According to r2SCAN+U, CoCrP2O8 [No. 11] has a unit cell volume (24 atoms) of 262.1 Å³. According to DFT (r2SCAN), Ag4RbFr3 [No. 47] has a unit-cell volume (8 atoms) of 350.3 Å³ and a volume per atom of 43.79 Å³.